Simulation summary

According to DFT (r2SCAN), monoclinic Y₆C₂ON₂ in C2/m has an Y 4d orbital occupancy per atom of 1.7, an occupied Y 4d band center relative to the Fermi level of -2.49 eV, a C 2p orbital occupancy per atom of 3.4, an occupied C 2p band center relative to the Fermi level of -1.57 eV, an O 2p orbital occupancy per atom of 4.9 and an occupied O 2p band center relative to the Fermi level of -5.20 eV.
At the r²SCAN+rVV10 level, triclinic RuW₂Te₄ in P1 shows a Ru 4d orbital occupancy per atom of 7.3, a centre of gravity of the occupied Ru 4d states with respect to the top of the valence band of -3.19 eV, a W 5d orbital occupancy per atom of 5.1, a centre of gravity of the occupied W 5d states with respect to the top of the valence band of -2.85 eV, a Te 5s orbital occupancy per atom of 1.8 and a centre of gravity of the occupied Te 5s states with respect to the top of the valence band of -11.63 eV.
At the r²SCAN+rVV10 level, orthorhombic YCuSnTe₃ in Pnma shows an Y 4d orbital occupancy per atom of 2.0, a Cu 3d orbital occupancy per atom of 9.8, a centre of gravity of the occupied Cu 3d states with respect to the top of the valence band of -2.28 eV, a Sn 5s orbital occupancy per atom of 1.9, a centre of gravity of the occupied Sn 5s states with respect to the top of the valence band of -6.26 eV and a Sn 5p orbital occupancy per atom of 1.7.
According to DFT (r2SCAN), Ca2Zn3Ga5 in Ibam has a Zn 3d orbital occupancy per atom of 9.9, an occupied Zn 3d band center relative to the Fermi level of -7.64 eV, a Ga 4s orbital occupancy per atom of 1.3, an occupied Ga 4s band center relative to the Fermi level of -6.48 eV, a Ga 4p orbital occupancy per atom of 2.8 and an occupied Ga 4p band center relative to the Fermi level of -3.05 eV.